DFT results

Q: What does DD-r2SCANH with spin-orbit coupling give for chalcopyrite CuAlS$_2$?
A: The energy by which the lowest direct gap exceeds the band gap with the DD-r2SCANH functional is 0.00 eV.